{"formula": "VSnS4", "sg": "P2/c", "xc": "PBEsol+DMFT", "γ_el [mJ/(mol K²)]": 23.598}